UAgCu$_4$ (space group No. 216) by PBEsol+SOC (remark: not the ground state) => magnetic moment per formula unit 1.07 μB
Ca$_3$Sc$_2$S$_5$ (space group No. 166) by r2SCAN => total magnetic moment per formula unit 0.00 μB